Simulation summary

1. 4Hb-TaSe2 (P63/mmc): r2SCAN+rVV10 average atomic basin volume of tantalum from Bader analysis 13.7 Å^3, average atomic basin volume of selenium from Bader analysis 26.2 Å^3
2. HgMg3S3Te (R3m): SevenNet-l3i5 (machine-learned potential) formation enthalpy -0.99 eV atom⁻¹
3. BaSrMgP2 (Cmc2_1): r2SCAN + spin-orbit coupling Seebeck coefficient Sa of the undoped material at 900 K -499 uV/K, thermoelectric power of the undoped crystal parallel to the b axis at 900 K -247 uV/K, intrinsic Seebeck coefficient along the c axis at 900 K 3 uV/K
4. Cu6Al19S32(110) (P-42m): r²SCAN E_surf 0.66 J m⁻²
5. LiPuH2Cl8 (P-1): r2SCAN+rVV10 Vzz(Li) 0.018 ×10²¹ V/m², asymmetry parameter of the electric field gradient at Li 0.24, magnitude of the Li quadrupole coupling constant 0.017 MHz, highest NQR transition frequency for Li 0.009 MHz, Vzz(H) 2.32 ×10²¹ V/m², asymmetry parameter of the electric field gradient at H 0.03
6. InAlBP3 (Cm): WC volume per atom 18.4 A^3/atom
7. titanium monocarbide (P6_3/mmc), at 4 GPa: PBEsol+DMFT highest long-lived on-site d-electron moment in the paramagnetic (PM) phase 0.058 Bohr magnetons, largest instantaneous d-shell magnetic moment 1.467 Bohr magnetons, quasiparticle mass enhancement 1/Z 1.055
8. LaPdTe (P-6m2): SG4 lowest zone-centre optic mode frequency (negative when imaginary) 44.94 1/cm
9. Ge3SbSe6 (P2_1/m): r2SCAN+rVV10 Vzz(Sb) -13.8 ×10²¹ V/m², asymmetry parameter of the electric field gradient at Sb 0.40, magnitude of the Sb quadrupole coupling constant 181 MHz, highest NQR transition frequency for Sb 52.8 MHz
10. K2CuP3S9 (P2_1/c): r2SCAN+rVV10 effective hole mass along a direction tilted 2° from the normal to the b–c plane 4.1 m_0, hole band mass in a direction inclined at 2° to [001] 9.2 m_0, hole eff. mass (b direction) 14 m_0
11. Al2VO5 (Cmcm): harmonic phonons (r2SCAN+U, with PBEsol+U's Born charges) minimum Γ-point optical phonon frequency using r2SCAN with a Hubbard U correction (imaginary modes negative) 126 1/cm, highest zone-centre mode frequency from r²SCAN+U, neglecting LO–TO splitting 912 1/cm, lowest vibrational frequency among modes that double the unit cell (r2SCAN with Hubbard U, negative for an unstable mode) 67 1/cm, largest imaginary phonon frequency (r2SCAN+U, reported as negative, 0 if none) 0 1/cm, highest lattice vibrational frequency from r2SCAN with a Hubbard U correction 923 1/cm, average vibrational frequency from r2SCAN with a Hubbard U correction 453 1/cm
12. Fm-3m Ir(100) on Pnma YScO3(100), fit 2: r2SCAN+rVV10 (remark: this method failed a lab check: work of separation) work of separation W_sep 2.13 J m⁻²
13. Rb3CoH6(110) (Fm-3m), 6.0 Å film: HSE06 theoretical Eg (direct) 2.670 eV
14. Ba6ZrO8 (Fm-3m): PBEsol volume per atom 20.3 A^3/atom
15. SrCo(CO3)2 (P-1): r2SCAN+U number of electrons in occupied 3d states per Co atom 7.2, occupied Co 3d band center relative to the valence band maximum -2.38 eV, number of electrons in occupied 2p states per C atom 1.4, occupied C 2p band center relative to the valence band maximum -6.64 eV, number of electrons in occupied 2p states per O atom 4.9, occupied O 2p band center relative to the valence band maximum -3.77 eV
16. CuGe12Si16P3 (P1), interstitial F atom: a hydrogen-like model (on r2SCAN's band mass) (remark: a hydrogen-like estimate) acceptor charge transition level referenced to the VBM 0.03 eV, ionization energy of the deepest defect level, measured from the nearer band edge 0.03 eV
17. ordered AlSb0.6As0.4 (Cm), +2.25% biaxial strain in the (001) plane: r²SCAN strain energy 9.301 meV per atom, ⟨σ∥⟩ (tension positive) 2.428 GPa
18. Mo2C in contact with InAlP2(001): r²SCAN interfacial energy per unit area (γ_int) 1.43 J m⁻²
19. vacancy-ordered double perovskite cesium hexachlorostannate(IV), conduction-band electrons: r2SCAN + spin-orbit coupling thermoelectric power (TEP) at 900 K with doping of 1e+18 per cubic centimetre -565 uV/K, thermoelectric power (TEP) at 900 K with doping of 1e+19 per cubic centimetre -368 uV/K, thermoelectric power (TEP) at 900 K with doping of 1e+20 per cubic centimetre -182 uV/K, thermoelectric power (TEP) at 900 K with doping of 1e+21 per cubic centimetre -49 uV/K
20. FeRh3Zn2 (P-3m1): r²SCAN bulk modulus 204 GPa
21. HfZrTiTe6 (P3m1): PBEsol+DMFT highest long-lived on-site d-electron moment in the paramagnetic (PM) phase 0.121 Bohr magnetons, largest instantaneous d-shell magnetic moment 1.519 Bohr magnetons, quasiparticle mass enhancement 1/Z 1.083
22. Ba3Te2Cl (I4/mmm): r2SCAN+rVV10 crystallographic density Dx 4.90 g/cm³, formation energy with respect to competing phases 54 meV per atom, atomization energy per atom 4.28 eV atom⁻¹, density of states at the Fermi level 0.39 per eV per atom
23. Pb2CdS3 (Immm), +4.5% biaxial strain in the (001) plane: SG4 strain energy 30.78 meV per atom, ⟨σ∥⟩ (tension positive) 4.522 GPa
24. hexagonal La2O3 (P-3m1), F on O's site next to Sr on La's site: PBE0 transition level ε(1+/0) measured from the VBM 0.75 eV